First-principles data

When SnCuBa (space group P4/nmm, no. 129) (lattice fixed to that of CaCuSn) is calculated with HSE06 (remark: doubtful), the near-Fermi-level density of states (DOS, window half-width ≈ 0.2 eV) is 0.481 states/eV per atom. When NbRbCl<sub>6</sub>(11-20) surface (space group R-3m, no. 166) (9.6 Å slab) is calculated with PBEsol, the surface ionization energy is 7.33 eV. When PaCs<sub>3</sub>Te<sub>4</sub> (space group Cmmm, no. 65) is calculated with r²SCAN+rVV10, the C<sub>11</sub> is 29.3 GPa, the C<sub>12</sub> is 16.5 GPa, the C<sub>13</sub> is 17.8 GPa, the C<sub>22</sub> is 28.3 GPa, the C<sub>23</sub> is 8.0 GPa and the C<sub>33</sub> is 35.4 GPa. When Mg2ZrZn6 (space group P6/mmm) is calculated with r2SCAN, the 450 nm reflectance is 58 %, the 550 nm reflectance is 63 %, the 633 nm reflectance is 70 % and the 650 nm reflectance is 70 %. When CuBaBr<sub>3</sub> (space group P2<sub>1</sub>/c, no. 14) is calculated with r²SCAN+rVV10, the E(VB) − E(VB−1) is 0.00 eV. We ran r²SCAN with HSE06 band edges on C on P's site in Zn2Si2AsP3 (space group C2) (site 2b at 0 0.74 0.5, in the growth that favours it most) and found that its defect formation energy at the valence band maximum (q = 0) is 2.44 eV and its defect formation energy at the valence band maximum (q = -1) is 2.47 eV. When amorphous yttrium hafnium oxide (Y<sub>0.54</sub>Hf<sub>0.46</sub>O<sub>1.73</sub>) is calculated with r²SCAN+rVV10 (remark: a learned potential made the glass), the ε<sub>∞</sub> is 4.05 and the ε(0) is 19.5. We ran HSE06 on rutile-like CoC<sub>4</sub>N<sub>6</sub>(010) surface (terminated by N over 2 C, from the bulk band edges) and found that its surface electron affinity χ is 3.61 eV. We ran r²SCAN+rVV10 shifted to the HSE06 gap on SnCaSeS (space group Pmm2, no. 25) and found that its n(0) is 3.95, its ion-clamped dielectric constant is 15.6, its n at 589 nm is 3.65, its double refraction at long wavelengths is 0.646, its birefringence (λ = 589 nm) is 0.795 and its direct absorption onset at α = 1 μm⁻¹ is 0.42 eV. We ran r²SCAN+U on MnTbO<sub>3</sub> (space group Pnma, no. 62) and found that its density ρ is 7.60 g cm⁻³ and its formation energy with respect to competing phases is -37 meV/atom. We ran HSE06 + SOC on the AlSb–Al<sub>0.4375</sub>Ga<sub>0.5625</sub>As<sub>0.0625</sub>Sb<sub>0.9375</sub> heterointerface, strained to GaSb (001) and found that its conduction-band offset (Al<sub>0.4375</sub>Ga<sub>0.5625</sub>As<sub>0.0625</sub>Sb<sub>0.9375</sub> minus AlSb) is -0.133 eV, its valence-band offset (AlSb minus Al<sub>0.4375</sub>Ga<sub>0.5625</sub>As<sub>0.0625</sub>Sb<sub>0.9375</sub>) is -0.214 eV, its computed E<sub>g</sub>(AlSb) is 1.456 eV and its computed E<sub>g</sub>(Al<sub>0.4375</sub>Ga<sub>0.5625</sub>As<sub>0.0625</sub>Sb<sub>0.9375</sub>) is 1.109 eV. We ran r2SCAN on AlPdTa (space group I4mm, no. 107) and found that its ΔE<sub>f</sub> is -0.56 eV/atom.